1. Ba$_{2}$LaGaSe$_{5}$ in Cmc2$_{1}$, no. 36: r2SCAN+rVV10 hull distance 28 meV atom⁻¹, cohesive energy (E$_{coh}$) 4.74 eV atom⁻¹, theoretical density 5.34 g/cm^3
2. Ta4Mn in I4/m: MACE-MPA-0 (machine-learned potential) enthalpy of formation -0.07 eV atom⁻¹
3. CsTlCoCl4 in P21/m: r2SCAN+U+rVV10 shifted to the HSE06 gap long-wavelength refractive index 1.81, ε$_{inf}$ 3.26, n(589 nm) 1.84, Δn(λ → ∞) 0.034, 589 nm birefringence 0.038, Abbe value 30
4. MgHfAs$_{2}$ in I4$_{1}$/amd, no. 141: the RPA on formation and cohesion (on r2SCAN's orbitals) RPA atomization energy per atom 4.16 eV atom⁻¹
5. Ba$_{4}$IrAuI$_{2}$ in P2/m, no. 10: r2SCAN+rVV10 DOS at the Fermi level (SOC included) 0.73 per eV per atom
6. BaSrMgRh in R3m: r2SCAN+rVV10 bulk modulus B$_{0}$ 20 GPa
7. non-crystalline Si$_{24}$B$_{13}$C$_{57}$H$_{6}$ (at.%, ρ = 2.002 g/cm³): r2SCAN+rVV10 (remark: a learned potential made the glass) harmonic heat capacity at 500 K 1.19 J/(g K), harmonic heat capacity at 600 K 1.29 J/(g K)
8. CoNi4Cu in P4/mmm: r²SCAN Co 3d partial density of states at the Fermi level per eV per Co atom 0.93, Ni 3d partial density of states at the Fermi level per eV per Ni atom 1.31, Cu 3d partial density of states at the Fermi level per eV per Cu atom 0.30
9. F-43m SiGe(110) on Pnma CaTiO3(001): r2SCAN+rVV10 interface separation energy 1.71 J/m^2, shortest film–substrate distance 1.72 Å, interface dipole Δ 1.67 eV
10. RhIrZn$_{6}$ in Pmm2, no. 25: r²SCAN elastic constant C$_{44}$ 21.0 GPa, elastic constant C$_{55}$ 56.2 GPa, elastic constant C$_{66}$ 34.3 GPa
11. NaSr$_{2}$IO$_{6}$ in P2$_{1}$/c, no. 14, valence-band holes: r2SCAN with spin–orbit coupling (remark: The holes are so heavy that they may hop rather than move in bands, which the calculation assumes) Seebeck coefficient at 600 K and a carrier concentration of 1e+18 cm⁻³ 852 μV/K, Seebeck coefficient at 600 K and a carrier concentration of 1e+19 cm⁻³ 654 μV/K, Seebeck coefficient at 600 K and a carrier concentration of 1e+20 cm⁻³ 455 μV/K, Seebeck coefficient at 600 K and a carrier concentration of 1e+21 cm⁻³ 258 μV/K
12. C$_{2}$H$_{6}$S$_{2}$ in P2$_{1}$2$_{1}$2$_{1}$, no. 19: rVV10 calculated energy band gap 3.88 eV